Calculated properties

Within r2SCAN, VPd [Pmma] is found to have a lowest optical phonon frequency at Γ (imaginary shown as negative) of 50.42 cm⁻¹.

orthorhombic Y$_{3}$Zn$_{4}$Ga$_{4}$ [Immm] was studied in r2SCAN, where its n(Y 4d) per atom summed over filled states equals 2.3, its E$_{F}$-referenced center of mass of the occupied Y 4d partial DOS equals -2.27 eV, its n(Zn 3d) per atom summed over filled states equals 9.9, its E$_{F}$-referenced center of mass of the occupied Zn 3d partial DOS equals -7.68 eV, its n(Ga 4s) per atom summed over filled states equals 1.3 and its E$_{F}$-referenced center of mass of the occupied Ga 4s partial DOS equals -6.74 eV.

Within r2SCAN with HSE06 band edges, Pm substituting for Sr (PmSr) in Ruddlesden–Popper Sr$_{3}$Ti$_{2}$O$_{7}$ [I4/mmm] (4e (0, 0, 0.18)) (remark: Its formation energy is below zero at every Fermi level, so either the crystal takes up this defect in bulk, or a competing phase that would limit it isn't listed; 4f levels left out) is found to have a (+1/0) thermodynamic transition level above the valence band edge of 3.44 eV and a (+1/0) thermodynamic transition level below the conduction band edge of 0.00 eV.

Within r2SCAN, orthorhombic SrZn$_{2}$Al$_{5}$ [Immm] is found to have an E$_{form}$ of -0.17 eV per atom.

Within r2SCAN, tetragonal VAgSb [P4/nmm] (remark: metallic, and in good metals electrons carry most of the heat) is found to have a K/G of 2.92, a longitudinal acoustic velocity of 3.76 km s⁻¹, a transverse elastic wave velocity v$_{t}$ of 1.82 km s⁻¹, a Debye velocity of 2.05 km s⁻¹, a T$_{D}$ of 223 K and a minimal lattice thermal conductivity (k$_{min}$) of 0.55 W/m-K.

Within HSE06 with independent particles, at long wavelengths, tetragonal CaMnPF [P4/nmm] is found to have a HSE06 independent-particle birefringence in the long-wavelength limit of 0.301 and a zero-frequency refractive index n(0) from HSE06 bands in the IPA of 2.56.

monoclinic Al$_{3}$AsTe$_{3}$ [Cm] (at T = 600 K) was studied in r2SCAN+rVV10, where its median speed of heat-carrying phonons along the highest-κ direction equals 1.4 km s⁻¹ and its median τ of heat-carrying phonons along the κ$_{max}$ direction equals 10 ps.

Within LDA, orthorhombic Na$_{3}$VB$_{6}$O$_{13}$ [P2$_{1}$2$_{1}$2$_{1}$] is found to have an E$_{form}$ of -2.65 eV per atom.

hexagonal Ni$_{3}$Sn [P6$_{3}$/mmc] ((10$\bar{1}$0) biaxial strain, ε$_{∥}$ = +1.6%, ε$_{⊥}$ = 0) was studied in PBEsol, where its lowest optical phonon frequency at Γ (imaginary shown as negative) equals 99.33 cm⁻¹.

tetragonal GdMnRuGe$_{2}$ [I$\bar{4}$m2] ((001) in-plane biaxial strain of +2%) was studied in PBEsol+DMFT, where its largest local d moment surviving at long times in the paramagnet equals 2.726 Bohr magnetons and its largest instantaneous d-shell magnetic moment equals 3.084 Bohr magnetons.

monoclinic NbFe$_{2}$Pt$_{8}$ [C2/m] was studied in r2SCAN with spin–orbit coupling, where its magnetocrystalline anisotropy constant equals 3.86 MJ/m³, its magnetocrystalline energy equals 2.0 meV per magnetic atom, its magnetic anisotropy field H$_{K}$ equals 17 T, its hardness parameter κ equals 3.85, its theoretical (BH)_max equals 65 kJ/m³ and its magnetic polarization J (spin only) equals 0.57 T.

orthorhombic Ti$_{4}$ZnC$_{2}$ [Cmcm] was studied in r2SCAN, where its ε′(633 nm) equals 5.3 and its absorptive part ε$_{2}$ of the complex permittivity for 633 nm light equals 17.

A La monovacancy (VLa) in tetragonal BaLa$_{2}$ZnO$_{5}$ [I4/mcm] was studied in r2SCAN with HSE06 band edges (remark: further charges may be stable), where its no-phonon line energy for electron trapping by the defect in charge state -2 equals 3.52 eV, its d$_{FC}$ (electron capture, initial charge state -2) equals 0.93 eV, its mean phonon energy of the q → q − 1 electron-capture transition with q = -2 equals 52 meV, its HR factor S, lower limit (e⁻ capture, charge state -2) equals 17.8, its classical nonradiative multiphonon (NMP) barrier for electron capture in charge state -2 equals 1.80 eV and its PL band maximum ħω_max for radiative capture of a CBM electron in charge state -2 equals 2.59 eV.

monoclinic MnRhAs [P2$_{1}$/c] was studied in r2SCAN, where its energy of cohesion equals 4.22 eV per atom and its ρ equals 8.20 g/cm³.

tetragonal FrEuCl$_{3}$ [P4/mbm] was studied in HSE06, where its calculated direct gap E$_{g}$^dir equals 2.91 eV and its calculated energy gap including spin-orbit interaction equals 2.61 eV.

Hole transport in orthorhombic K$_{2}$P$_{2}$S$_{6}$ [Immm] was studied in r2SCAN with spin–orbit coupling, where its 900 K Seebeck coefficient when doped to 1e+18 carriers per cubic centimeter equals 728 μV/K, its 900 K Seebeck coefficient when doped to 1e+19 carriers per cubic centimeter equals 529 μV/K, its 900 K Seebeck coefficient when doped to 1e+20 carriers per cubic centimeter equals 332 μV/K and its 900 K Seebeck coefficient when doped to 1e+21 carriers per cubic centimeter equals 144 μV/K.